Calculations on tetragonal CsNaOsO<sub>4</sub> (I-4) with MACE-MPA-0 (machine-learned potential) yield a bulk modulus B<sub>0</sub> of 17 GPa.
With r²SCAN, we obtain for tetragonal Zr<sub>9</sub>Pt<sub>11</sub> (I4/m) an unscreened Drude plasma energy of 2.48 eV, a minimum unscreened ħω_p over polarizations of 2.34 eV, a lowest plasmon energy ħω_pl of 13.10 eV, a solar absorptance of an opaque sample of 44 %, a T<sub>vis</sub> of a 10 nm film of 29 % and a width of the hyperbolic region of 0.00 eV.
With r²SCAN, we obtain for Hf3Ni7Si4 (C2/m) a rigidity modulus of 98.0 GPa, a Young's modulus E of 252 GPa, a ν of 0.29, a calculated density of 9.64 g/cm^3, a bulk modulus −V(∂P/∂V) of 195 GPa and a Ranganathan–Ostoja-Starzewski anisotropy index of 0.30.
Calculations on tetragonal Ag<sub>2</sub>TeI<sub>4</sub> (I4/m) with MACE-MPA-0 (machine-learned potential) yield a lowest zone-center optical phonon frequency (negative if imaginary) of 31.97 1/cm.
With r²SCAN, we obtain for orthorhombic FeNi<sub>3</sub>B<sub>2</sub> (Fmm2) (remark: not the ground state) a magnetization M of 0.51 Bohr magnetons per atom.
Calculations on holes in wurtzite CuH with r²SCAN + spin-orbit coupling (remark: The undoped crystal's own electrons and holes change the coefficient by 10 μV/K or more up to 10¹⁸ per cm³ at 600 K and up to 10¹⁹ at 900 K, and the second set's often at heavier doping and lower temperature too. Those values hang on the gap, and on giving electrons and holes the same relaxation time. r2SCAN usually makes a gap too narrow. HSE06 gives these bands a gap of 1.46 eV) yield a Seebeck coefficient at room temperature and a carrier concentration of 1e+18 cm⁻³ of 538 μV/K, a Seebeck coefficient at room temperature and a carrier concentration of 1e+19 cm⁻³ of 343 μV/K, a Seebeck coefficient at room temperature and a carrier concentration of 1e+20 cm⁻³ of 172 μV/K and a Seebeck coefficient at room temperature and a carrier concentration of 1e+21 cm⁻³ of 62 μV/K.
Calculations on rhombohedral InTi<sub>3</sub>S<sub>6</sub> (R-3) with r²SCAN yield a rigidity modulus of 19.9 GPa, a Young's modulus E of 49.1 GPa, a ν of 0.23, a calculated density of 3.22 g/cm^3, a bulk modulus −V(∂P/∂V) of 23.7 GPa and a Ranganathan–Ostoja-Starzewski anisotropy index of 5.7.
With GGA-PBEsol, we obtain for FeNiLi2 (P4mm) (remark: without LO-TO splitting) a highest-frequency Γ mode without LO–TO splitting of 370 1/cm.